formula  symmetry  case  functional  remark  result  observed
Y2CoWO6  R-3  treated as non-magnetic  r2SCAN+rVV10  -  volume 11.0 Å³/atom  -
P31c Si3N4(10-10) on Fm-3m Al(110), which rearranged  -  -  r2SCAN+rVV10  this method missed its lab check  static permittivity of the film's bulk crystal along the normal 7.84; electronic permittivity of the film's bulk crystal along the normal 4.07  -
Mg$_8$AuZn$_2$  C2/m, #12  -  r2SCAN  -  volume 19.8 Å³/atom  -
Ag$_2$SbO$_4$  P4$_1$22, #91  -  r2SCAN  -  energy above hull 78 meV/atom; cohesive energy 3.60 eV/atom; density 6.78 g/cm³; formation energy with spin-orbit coupling -0.783 eV/atom  -
C$_{16}$H$_{12}$CdCl$_2$N$_4$O$_2$  C2/c, #15  (001) surface, outermost layer H, subsurface H and H, from the bulk band edges  HSE06  -  surface electron affinity 1.93 eV  -
YBiHfO$_5$  Pbca, #61  -  r2SCAN+rVV10  -  volume 14.2 Å³/atom  -
Ba$_2$SrYO$_4$  P2/m, #10  -  r2SCAN  -  plasma frequency 3.56 eV; rms Fermi velocity 6.18 ×10⁵ m/s; resistivity times mean free path 24.7 ×10⁻¹⁶ Ω m²; lowest plasma frequency 2.61 eV; highest plasma frequency 4.12 eV; resistivity times mean free path along best axis 19.1 ×10⁻¹⁶ Ω m²  -
AgScSeS  Cm, #8  -  r2SCAN  -  distance to the next valence band 0.37 eV  -
LaTi$_2$O$_5$  Pmmn, #59  -  HSE06  -  sizes of the largest moments within atomic spheres (Ti) 0.47 μB  -
Y$_2$SiO$_4$(CO$_3$)  P$\bar{1}$, #2  evaluated at temperature T = 300 K  r2SCAN  -  frequency below which heat is carried (50%) 70 cm-1; frequency below which heat is carried (90%) 197 cm-1  -
a-Al$_{0.9}$Y$_{0.1}$O$_{1.5}$ gate dielectric on SiGe  -  -  r2SCAN with hybrid band edges  a learned potential made the glass; this method failed its lab check  electron barrier 2.011 eV; hole barrier 4.156 eV  -
Tl2BaO2  R-3m  -  r2SCAN+rVV10  -  computed least direct gap with spin-orbit coupling 1.97 eV  -
InGa4As2Sb3  R3m  +0.75% uniaxial strain along [0001]  PET-OMat-S (machine-learned potential)  -  lowest optical phonon at the zone centre (negative if imaginary) 31.99 cm⁻¹  -
Ca$_2$Ni$_3$AgAs$_4$  P$\bar{4}$m2, #115  -  r2SCAN  -  nearest neighbours (Ni–As) 2.32 Å; nearest neighbours (Ag–As) 2.56 Å; nearest neighbours (Ca–As) 3.15 Å  -
NaMnAsO$_4$  Pnma, #62  -  r2SCAN+U  -  distance to the next valence band of its spin 0.00 eV  -
Rb7DyFe6O34P8  #2  -  r2SCAN+U  4f levels left out  energy above hull 0.0 meV/atom; density 3.81 g/cm³; net moment without 4f moments 10.00 μB per formula unit  -
La$_6$SbAs$_3$Te$_2$  C2/m, #12  -  r2SCAN+rVV10  -  elastic constant (C46) -10.4 GPa  -
NaNd$_3$GeS$_7$  P6$_3$, #173  -  r2SCAN  -  bulk modulus 67 GPa  -
14H-silicon carbide  -  (10$\bar{1}$0) surface, outermost layer SiC (out of Si$_5$C$_5$), subsurface Si$_3$C$_3$ (out of Si$_5$C$_5$) and Si$_4$C$_4$, from the bulk band edges  HSE06  -  surface electron affinity 3.53 eV  SiC (4H, P63mc): surface electron affinity 3.6 eV (300 K)
SbO$_2$F  Pnna, #52  -  r2SCAN  -  quadrupole coupling size (O) 7.15 MHz; highest NQR line (O) 1.94 MHz; field gradient Vzz (F) 16.6 ×10²¹ V/m²; field gradient's asymmetry (F) 0.19  -
Li2SrSe2  P-3m1  -  r2SCAN  -  energy of formation -1.80 eV/atom  -
Sr$_2$PdPtAl$_4$  Amm2, #38  -  r2SCAN  -  elastic constant (C44) 26.6 GPa; elastic constant (C55) 29.4 GPa; elastic constant (C66) 62.9 GPa  -
KSbS$_2$  C2/c, #15  temperature: 600, bands: hse06, doping: 21  Boltzmann transport with scattering in proportion to the density of states (r2SCAN's bands fitted to HSE06's, with spin-orbit coupling)  -  Seebeck coefficient with 10²¹ electrons per cm³ at 600 K, with scattering in proportion to the density of states -83 μV/K; Seebeck coefficient with 10²¹ holes per cm³ at 600 K, with scattering in proportion to the density of states 0.0 μV/K  -
rutile germanium dioxide  -  germanium–oxygen divacancy (V$_{Ge}$–V$_{O}$)  r2SCAN  v_Ge–v_O(+2) can rearrange into a lower defect; the host may rearrange around v_Ge–v_O(+2); a lower state of v_Ge–v_O(+2) may be missing; v_Ge–v_O can rearrange into a lower defect; v_Ge(0) can rearrange into a lower defect; the host may rearrange around v_Ge(0); v_Ge can rearrange into a lower defect  binding energy (positive if they attract) (v_Ge(0) + v_O(+2) → v_Ge–v_O(+2)) 2.10 eV  -